Simulation summary

Formula; Space group; Case; Functional; Result
Na2HCl; P4/mmm; -; HSE06 hybrid DFT; "computed smallest valence-to-conduction band gap at the same k-point 4.949 eV; median optical excitation energy 8.902 eV"
Ra2HgF6; Immm; -; HSE06 hybrid DFT; computed band gap 4.88 eV
Ag2CdSiSTe3; Cm; Cm-type order, 50% pairs of dissimilar atoms; PET-MAD-S 1.6 (machine-learned potential); average volume per atom 29.1 A^3/atom
Mg8SiSn3; -; thin (111)-oriented layer, thickness ≈ 12 Å, Zn substituted for the outermost Mg; HISS+SOC; conduction band minimum below the vacuum level 4.33 eV